r2SCAN+rVV10 predicts that Rb2Tl2Br5 [Ima2] has a volume of 40.7 Å³ per atom. r2SCAN+rVV10 predicts that Ra2IBrF2 [P4mm] has a formation energy of -3.28 eV per atom. OFR2 predicts that SiTe2 (silicon ditelluride) [Pa-3] (+1.6% uniaxial strain along [111], other dimensions held) has a density of states within about 0.4 eV of the Fermi level of 0.596 states/eV per atom. r2SCAN+rVV10 gives PdSbSe4 [C2/m] a plasma frequency of 2.55 eV, a rms Fermi velocity of 3.04 ×10⁵ m/s, a resistivity times mean free path of 24.1 ×10⁻¹⁶ Ω m², a lowest plasma frequency of 2.21 eV, a highest plasma frequency of 2.74 eV and a resistivity times mean free path along best axis of 20.7 ×10⁻¹⁶ Ω m². PET-OMAD-S (machine-learned potential) predicts that barium strontium copper silicide (BaSrCu2Si2) [P-6m2] has a volume of 23.1 Å³ per atom. r2SCAN gives SrAgGe3 [I4mm] (remark: metallic, and in good metals electrons carry most of the heat) an electronic thermal conductivity by Wiedemann Franz at 300 K of 24 W/(m K), a bulk over shear modulus of 2.75, a longitudinal sound speed of 3.90 km/s, a transverse sound speed of 1.93 km/s, a mean sound speed of 2.17 km/s, a Debye temperature of 230 K and a minimum lattice thermal conductivity of 0.55 W/(m K). r2SCAN+U predicts that Ce2SF4 [R-3m] has a distance to the next valence band of its spin of 0.01 eV and a distance to the valence top of the other spin of 1.23 eV. r2SCAN predicts that Hf6VSb2 [P-62m] (remark: metallic, and in good metals electrons carry most of the heat) has a bulk over shear modulus of 2.49, a longitudinal sound speed of 3.91 km/s, a transverse sound speed of 2.00 km/s, a mean sound speed of 2.24 km/s, a Debye temperature of 241 K and a minimum lattice thermal conductivity of 0.58 W/(m K). r2SCAN predicts that TlAlC2O6 [R-3] has a hole mass (in the ab plane) of 2.1 m_e and a hole mass (along c) of 1.9 m_e. r2SCAN shifted to the HSE06 gap predicts that KLiWO4·H2O [Pbca] has an onset of direct absorption at 1 per μm of 6.83 eV, a calculated onset above band gap of 0.03 eV, an onset of direct absorption at 10 per μm of 6.90 eV, a direct absorption at 589 nm of 0.00 per μm and an efficiency of an ideal solar cell 0.5 μm thick by direct absorption of 0.0 %. r2SCAN+rVV10 gives C11H12ClFN2O2 [P-1] a gap slope with pressure of -44.3 meV/GPa, a calculated gap slope with log volume of 0.54 eV, a calculated least direct gap slope with log volume of 0.40 eV and a hydrostatic bulk modulus of 12.2 GPa. r2SCAN+rVV10 predicts that C10H10CuN6O6 [P-1] has a vibrational free energy (50 K) of 185 meV/atom, a vibrational free energy (100 K) of 184 meV/atom, a vibrational free energy (200 K) of 177 meV/atom, a vibrational free energy (298 K) of 166 meV/atom, a vibrational free energy (600 K) of 112 meV/atom and a vibrational free energy (1000 K) of 2 meV/atom. HSE06 gives MgCd7Te8 [F-43m] a calculated band gap of 1.76 eV. r2SCAN predicts that the Ir-Cu-Zn compound Ir2Cu2Zn5 [P-1] has a calculated band gap of 0.00 eV. r2SCAN with HSE06 band edges gives S vacancy in RuSbS [P21/c] (in the growth that favours it most) a formation energy with Fermi level at valence band top (charge -1) of 3.49 eV and a formation energy with Fermi level at valence band top (charge -2) of 4.38 eV. isotropic Eliashberg theory in r2SCAN gives Ti5ON4 [I4/m] (spin-orbit: if heavy) a superconducting temperature by isotropic Eliashberg theory of 10.6 K. HSE06+SOC predicts that conduction-band electrons in Ba2GeAs2 [P2_1/c] has a Seebeck coefficient at 300 K (doping 1e+18 per cm³) of -552 μV/K, a Seebeck coefficient at 300 K (doping 1e+19 per cm³) of -354 μV/K, a Seebeck coefficient at 300 K (doping 1e+20 per cm³) of -164 μV/K and a Seebeck coefficient at 300 K (doping 1e+21 per cm³) of -29 μV/K. r2SCAN predicts that yttrium hafnium nitride (YHfN) [P-6m2] has a width of the hyperbolic range of photon energy of 0.00 eV, a chroma C* of 7, a lightness L* of 71, a redness a* of -3, a yellowness b* of 6 and a least plasma energy over polarisations of 2.51 eV. HSE06+SOC gives hole-type charge carriers in ordered Ba1.5Ca0.5Ge [Ibam] a highest power factor over relaxation time (with a coefficient of at least 100 microvolt per K, 300 K) of 4.2 ×10¹⁰ W/(m K² s). HSE06 predicts that the (001) surface of Cs3SbS4·H2O [P21/c] (ending in Cs over S, from the bulk band edges) has a surface electron affinity of 1.61 eV. r2SCAN+SOC gives the Ti-Ta-Nb-Cu compound Ti2TaNbCu8 [C2/m] (-2% biaxial strain in the (010) plane) a density of states within about 0.4 eV of the Fermi level of 0.434 states/eV per atom. HSE06 predicts that BaMg3(P2O7)2 [P21/c] has a calculated band gap of 7.29 eV. r2SCAN with HSE06 band edges predicts that Mg on Y's site in double perovskite Ba2YSbO6 [Fm-3m] has an emission width at 300 K (electron capture at charge 0) of 0.62 eV. r2SCAN predicts that W2Y2Si2C [C2/m] has a plasma frequency of 2.59 eV, a rms Fermi velocity of 4.11 ×10⁵ m/s, a resistivity times mean free path of 33.7 ×10⁻¹⁶ Ω m², a lowest plasma frequency of 2.38 eV, a highest plasma frequency of 2.75 eV and a resistivity times mean free path along best axis of 29.4 ×10⁻¹⁶ Ω m².